Simulation summary

When NbAlB4 in P6/mmm is calculated with r2SCAN meta-GGA, the energy above hull is 22 meV/atom, the cohesive energy is 6.21 eV/atom, the states at Fermi level is 0.12 per eV per atom, the unenhanced Sommerfeld coefficient is 1.68 mJ/(mol K²) and the density is 5.10 g/cm³.

We ran r2SCAN meta-GGA on tetragonal LaAu2Ga2 in P4/nmm and found that its energy above hull is 0.0 meV/atom, its cohesive energy is 4.05 eV/atom, its states at Fermi level is 0.54 per eV per atom, its unenhanced Sommerfeld coefficient is 6.35 mJ/(mol K²), its density is 10.72 g/cm³ and its formation energy with spin-orbit coupling is -0.786 eV/atom.

When orthorhombic Rb3ZnCl6 in Cmc2_1 is calculated with r2SCAN+rVV10, the energy above hull is 97 meV/atom, the cohesive energy is 2.99 eV/atom, the states at Fermi level is 0.06 per eV per atom, the unenhanced Sommerfeld coefficient is 1.3 mJ/(mol K²) and the density is 2.65 g/cm³.

When cubic RuPtP in F-43m is calculated with r2SCAN meta-GGA, the energy above hull is 30 meV/atom, the cohesive energy is 5.66 eV/atom, the states at Fermi level is 0.32 per eV per atom, the unenhanced Sommerfeld coefficient is 2.25 mJ/(mol K²), the density is 12.57 g/cm³ and the formation energy with spin-orbit coupling is -0.524 eV/atom.

We ran r2SCAN meta-GGA on ErPtSn in P-62m (remark: 4f levels left out) and found that its energy above hull is 0.0 meV/atom, its states at Fermi level is 0.29 per eV per atom, its unenhanced Sommerfeld coefficient is 2.01 mJ/(mol K²), its density is 12.59 g/cm³ and its formation energy with spin-orbit coupling is -1.176 eV/atom.

We ran r2SCAN meta-GGA on Hf2Pt3Au in P4mm and found that its energy above hull is 10 meV/atom, its cohesive energy is 6.60 eV/atom, its states at Fermi level is 0.27 per eV per atom, its unenhanced Sommerfeld coefficient is 3.78 mJ/(mol K²), its density is 18.09 g/cm³ and its formation energy with spin-orbit coupling is -1.049 eV/atom.

We ran r2SCAN meta-GGA on tetragonal ordered Mg0.8Zn0.2Pt3 in P4/mmm and found that its energy above hull is 0.0 meV/atom, its cohesive energy is 5.25 eV/atom, its states at Fermi level is 0.93 per eV per atom, its unenhanced Sommerfeld coefficient is 8.80 mJ/(mol K²), its density is 17.01 g/cm³ and its formation energy with spin-orbit coupling is -0.545 eV/atom.

When monoclinic RhTi2Te4 in C2/m is calculated with r2SCAN meta-GGA, the energy above hull is 59 meV/atom, the cohesive energy is 4.12 eV/atom, the states at Fermi level is 0.47 per eV per atom, the unenhanced Sommerfeld coefficient is 7.84 mJ/(mol K²), the density is 7.12 g/cm³ and the formation energy with spin-orbit coupling is -0.703 eV/atom.

When orthorhombic Rb2PtAs in Cmcm is calculated with r2SCAN+rVV10, the energy above hull is 0.0 meV/atom, the cohesive energy is 3.22 eV/atom, the states at Fermi level is 0.27 per eV per atom, the unenhanced Sommerfeld coefficient is 2.52 mJ/(mol K²), the density is 6.25 g/cm³ and the formation energy with spin-orbit coupling is -0.494 eV/atom.

When monoclinic Ta2CoAs in P2_1/m is calculated with r2SCAN meta-GGA, the energy above hull is 47 meV/atom, the cohesive energy is 6.25 eV/atom, the states at Fermi level is 0.45 per eV per atom, the unenhanced Sommerfeld coefficient is 4.24 mJ/(mol K²), the density is 13.53 g/cm³ and the formation energy with spin-orbit coupling is -0.376 eV/atom.

We ran r2SCAN meta-GGA on ZrV2P in Cmcm and found that its energy above hull is 45 meV/atom, its cohesive energy is 5.47 eV/atom, its states at Fermi level is 0.46 per eV per atom, its unenhanced Sommerfeld coefficient is 4.32 mJ/(mol K²) and its density is 6.13 g/cm³.

When NpTe in Fm-3m is calculated with r2SCAN+rVV10, the energy above hull is 0.0 meV/atom, the cohesive energy is 4.96 eV/atom, the states at Fermi level is 0.80 per eV per atom, the unenhanced Sommerfeld coefficient is 3.76 mJ/(mol K²), the density is 9.82 g/cm³ and the formation energy with spin-orbit coupling is -1.140 eV/atom.

We ran r2SCAN+rVV10 on tetragonal CaLa2O2 in I4/mmm and found that its energy above hull is 123 meV/atom, its cohesive energy is 5.72 eV/atom, its states at Fermi level is 0.51 per eV per atom, its unenhanced Sommerfeld coefficient is 6.05 mJ/(mol K²) and its density is 3.87 g/cm³.

We ran r2SCAN meta-GGA on orthorhombic ordered Ta1.5Nb1.5Ru in Immm and found that its energy above hull is 30 meV/atom, its cohesive energy is 7.24 eV/atom, its states at Fermi level is 0.42 per eV per atom, its unenhanced Sommerfeld coefficient is 3.92 mJ/(mol K²), its density is 12.62 g/cm³ and its formation energy with spin-orbit coupling is -0.271 eV/atom.

We ran r2SCAN+rVV10 on tetragonal ordered Sr0.5Ca0.5Bi3 in P4/mmm and found that its energy above hull is 48 meV/atom, its cohesive energy is 2.89 eV/atom, its states at Fermi level is 0.41 per eV per atom, its unenhanced Sommerfeld coefficient is 3.92 mJ/(mol K²), its density is 9.28 g/cm³ and its formation energy with spin-orbit coupling is -0.456 eV/atom.

When Y3NiAg2In3 in P-62m is calculated with r2SCAN meta-GGA, the energy above hull is 0.0 meV/atom, the cohesive energy is 3.86 eV/atom, the states at Fermi level is 0.59 per eV per atom, the unenhanced Sommerfeld coefficient is 12.42 mJ/(mol K²) and the density is 7.41 g/cm³.

As measured, V8C7 (P4332) has a density of 5480 kg/m³, or 5.48 g/cm³ (cubic). When cubic V8C7 in P4_332 is calculated with r2SCAN meta-GGA, the energy above hull is 3 meV/atom, the cohesive energy is 6.69 eV/atom, the states at Fermi level is 0.51 per eV per atom, the unenhanced Sommerfeld coefficient is 18.1 mJ/(mol K²) and the density is 5.71 g/cm³.

When monoclinic Y4GeTeS2 in P2/m is calculated with r2SCAN meta-GGA, the energy above hull is 58 meV/atom, the cohesive energy is 5.38 eV/atom, the states at Fermi level is 0.32 per eV per atom, the unenhanced Sommerfeld coefficient is 5.92 mJ/(mol K²), the density is 5.29 g/cm³ and the formation energy with spin-orbit coupling is -1.810 eV/atom.

When orthorhombic Ba2Rh5Ge4 in Fmmm is calculated with r2SCAN meta-GGA, the energy above hull is 44 meV/atom, the cohesive energy is 4.97 eV/atom, the states at Fermi level is 0.52 per eV per atom, the unenhanced Sommerfeld coefficient is 13.4 mJ/(mol K²) and the density is 8.20 g/cm³.

We ran r2SCAN+rVV10 on cubic Fr2NaEuI6 in Fm-3m and found that its energy above hull is 17 meV/atom, its states at Fermi level is 0.61 per eV per atom, its unenhanced Sommerfeld coefficient is 14.3 mJ/(mol K²), its density is 5.01 g/cm³ and its formation energy with spin-orbit coupling is -1.558 eV/atom.

When tetragonal La2TiRh4Sb3 in P-4m2 is calculated with r2SCAN meta-GGA, the energy above hull is 67 meV/atom, the cohesive energy is 5.15 eV/atom, the states at Fermi level is 0.64 per eV per atom, the unenhanced Sommerfeld coefficient is 15.2 mJ/(mol K²), the density is 8.67 g/cm³ and the formation energy with spin-orbit coupling is -0.954 eV/atom.

When monoclinic Mg8IrAu2 in C2/m is calculated with r2SCAN meta-GGA, the energy above hull is 28 meV/atom, the cohesive energy is 2.91 eV/atom, the states at Fermi level is 0.35 per eV per atom, the unenhanced Sommerfeld coefficient is 9.0 mJ/(mol K²), the density is 6.23 g/cm³ and the formation energy with spin-orbit coupling is -0.401 eV/atom.

We ran r2SCAN meta-GGA on monoclinic Ca5Zn4 in C2/m and found that its energy above hull is 23 meV/atom, its cohesive energy is 2.01 eV/atom, its states at Fermi level is 0.77 per eV per atom, its unenhanced Sommerfeld coefficient is 16.29 mJ/(mol K²) and its density is 3.07 g/cm³.

We ran r2SCAN+rVV10 on La4GeTeSe2 in P2/m and found that its energy above hull is 25 meV/atom, its cohesive energy is 5.51 eV/atom, its states at Fermi level is 0.40 per eV per atom, its unenhanced Sommerfeld coefficient is 7.52 mJ/(mol K²), its density is 6.26 g/cm³ and its formation energy with spin-orbit coupling is -1.895 eV/atom.

We ran r2SCAN meta-GGA on tetragonal HfSe in I4_1md and found that its energy above hull is 30 meV/atom, its cohesive energy is 5.75 eV/atom, its states at Fermi level is 0.012 per eV per atom, its unenhanced Sommerfeld coefficient is 0.06 mJ/(mol K²), its density is 11.05 g/cm³ and its formation energy with spin-orbit coupling is -1.298 eV/atom.

We ran r2SCAN meta-GGA on orthorhombic Ba2Rh2Zn in Immm and found that its energy above hull is 18 meV/atom, its cohesive energy is 3.60 eV/atom, its states at Fermi level is 0.37 per eV per atom, its unenhanced Sommerfeld coefficient is 4.35 mJ/(mol K²) and its density is 7.35 g/cm³.

When monoclinic Zr2In in C2/m is calculated with r2SCAN meta-GGA, the energy above hull is 49 meV/atom, the cohesive energy is 4.89 eV/atom, the states at Fermi level is 0.52 per eV per atom, the unenhanced Sommerfeld coefficient is 3.66 mJ/(mol K²) and the density is 7.24 g/cm³.

We ran r2SCAN meta-GGA on Sc3Ni2Cu in P4/mmm and found that its energy above hull is 0.0 meV/atom, its cohesive energy is 4.62 eV/atom, its states at Fermi level is 0.68 per eV per atom, its unenhanced Sommerfeld coefficient is 9.60 mJ/(mol K²) and its density is 5.45 g/cm³.

We ran r2SCAN+rVV10 on rhombohedral BaSrIrSi in R3m and found that its energy above hull is 55 meV/atom, its cohesive energy is 4.70 eV/atom, its states at Fermi level is 0.89 per eV per atom, its unenhanced Sommerfeld coefficient is 8.40 mJ/(mol K²), its density is 5.64 g/cm³ and its formation energy with spin-orbit coupling is -0.549 eV/atom.

We ran r2SCAN+rVV10 on tetragonal CaRhBi2 in P4/nmm and found that its energy above hull is 32 meV/atom, its cohesive energy is 3.84 eV/atom, its states at Fermi level is 0.51 per eV per atom, its unenhanced Sommerfeld coefficient is 4.80 mJ/(mol K²), its density is 9.20 g/cm³ and its formation energy with spin-orbit coupling is -0.527 eV/atom.

When tetragonal Ce2Ni5C3 in P4/mbm is calculated with r2SCAN meta-GGA, the energy above hull is 0.0 meV/atom, the cohesive energy is 5.71 eV/atom, the states at Fermi level is 0.72 per eV per atom, the unenhanced Sommerfeld coefficient is 17.1 mJ/(mol K²) and the density is 7.57 g/cm³.

We ran r2SCAN meta-GGA on U6Fe16Si7 in Fm-3m and found that its energy above hull is 61 meV/atom, its cohesive energy is 5.04 eV/atom, its states at Fermi level is 0.90 per eV per atom, its unenhanced Sommerfeld coefficient is 61.5 mJ/(mol K²), its density is 9.93 g/cm³ and its formation energy with spin-orbit coupling is -0.238 eV/atom.